{"formula": "Ba2CuSb2", "sg": "C2/m, monoclinic", "xc": "r²SCAN+rVV10", "optical reflectivity R at 450 nm [%]": 39, "optical reflectivity R at 550 nm [%]": 42, "optical reflectivity R at 633 nm [%]": 42, "optical reflectivity R at 650 nm [%]": 42}